Calculated properties

- cubic GaN: vdW-DF3-opt2 unit cell volume (8 atoms) 92.72 Å³
- IrO$_{12}$Pb$_6$ (space group R$\bar{3}$): PBEsol volume of the conventional unit cell (hexagonal axes, 57 atoms) 801.4 Å³
- BaPb2 (space group P-3m1): r2SCAN+rVV10 unit cell volume (3 atoms) 111.3 Å³, volume per atom 37.11 Å³
- O$_3$ScTi (space group Pnma): r²SCAN unit cell volume 209.0 Å³, number of atoms in the cell 20, volume per atom 10.45 Å³
- GaIn$_3$Te$_4$ (space group I$\bar{4}$2m): r2SCAN+rVV10 unit-cell volume 495.8 Å³, number of formula units Z 2
- Ba3Ga2O6 (space group I4/mmm): r²SCAN cell volume (22 atoms) 339.7 Å³
- CaO$_{24}$Sr$_7$Ti$_8$ (space group Pm$\bar{3}$m): PET-OMat-S (machine-learned potential) cell volume V 487.8 Å³, number of atoms in the cell 40
- CsUO2(SeO3)Cl (space group P21/c): r²SCAN unit cell volume 793.8 Å³, number of atoms in the cell 36, volume per atom 22.05 Å³
- S$_2$SeSn$_4$Te (space group P2/m): r2SCAN+rVV10 cell volume (8 atoms) 212.9 Å³
- Ag16PdTa15O47F (space group P1): r2SCANh unit cell volume 961.6 Å³, number of atoms in the cell 80
- CdCl$_2$OPb (space group C2/m): r²SCAN conventional cell volume (Z = 4) 445.2 Å³
- ScCu4P2 (space group P42/mnm): r²SCAN cell volume V 185.5 Å³, number of formula units Z 2